Calculated properties

Al₃Au₂NiSc₂Zr in Amm2 by r2SCAN => worst-axis ρ0λ 34.1 ×10⁻¹⁶ Ω m²
YAl in Cmcm by r2SCAN => worst-axis ρ0λ 44.6 ×10⁻¹⁶ Ω m²
Ca4ScTe5 in I4/mmm by r2SCAN+rVV10 => worst-axis ρ0λ 292 ×10⁻¹⁶ Ω m²
GaIr₄Ta₃ in Pmmm by r2SCAN => worst-axis ρ0λ 33.9 ×10⁻¹⁶ Ω m²
Al₂CrCu in P4/mmm by r2SCAN => worst-axis ρ0λ 15.6 ×10⁻¹⁶ Ω m²
N₄NpU₂Zr in P2/m by r2SCAN => worst-axis ρ0λ 36.4 ×10⁻¹⁶ Ω m²
Ge₃Ir₂Lu₃ in Cmcm by r2SCAN => worst-axis ρ0λ 35.0 ×10⁻¹⁶ Ω m²
AlGa₂Zr₂ in Fdd2 by r2SCAN => worst-axis ρ0λ 24.4 ×10⁻¹⁶ Ω m²
CaIrP in I41md by r2SCAN => worst-axis ρ0λ 41.5 ×10⁻¹⁶ Ω m²
N₃ScTi₂ in Immm by r2SCAN => worst-axis ρ0λ 11.3 ×10⁻¹⁶ Ω m²
In₂IrMg₄Ni in P6̄m2 by r2SCAN => worst-axis ρ0λ 17.9 ×10⁻¹⁶ Ω m²
Ba₃Br₂Sn in Immm by r2SCAN+rVV10 => worst-axis ρ0λ 386 ×10⁻¹⁶ Ω m²
trimolybdenum phosphide (Mo₃P) in I4̄2m by r2SCAN => worst-axis ρ0λ 20.5 ×10⁻¹⁶ Ω m²
CaAu2Ge2 in I4/mmm by r2SCAN => worst-axis ρ0λ 17.0 ×10⁻¹⁶ Ω m²
Ga₈RhZr₂ in P4/mmm by r2SCAN => worst-axis ρ0λ 26.0 ×10⁻¹⁶ Ω m²
Al₅V₂ in P4/mbm by r2SCAN => worst-axis ρ0λ 67.9 ×10⁻¹⁶ Ω m²
Mg₃Sc in P4/mmm by r2SCAN => worst-axis ρ0λ 13.7 ×10⁻¹⁶ Ω m²
MoPt₄Rh₂ in C2/m by r2SCAN => worst-axis ρ0λ 12.8 ×10⁻¹⁶ Ω m²
La2Y2Ag in I4/mmm by r2SCAN => worst-axis ρ0λ 33.6 ×10⁻¹⁶ Ω m², spin polarisation of the current -10 %
AuCeZn in Pnma by r2SCAN => worst-axis ρ0λ 24.4 ×10⁻¹⁶ Ω m²
LaRhSi in P2₁/c by r2SCAN => worst-axis ρ0λ 50.6 ×10⁻¹⁶ Ω m²
Pd₂Rh₂Ti₃ in C2/m by r2SCAN => worst-axis ρ0λ 20.2 ×10⁻¹⁶ Ω m²
GaNi₁₄V in P4/mmm by r2SCAN => worst-axis ρ0λ 16.3 ×10⁻¹⁶ Ω m², spin polarisation of the current 45 %
Ru₅Si₃ in Cm by r2SCAN => worst-axis ρ0λ 25.7 ×10⁻¹⁶ Ω m², spin polarisation of the current -1 %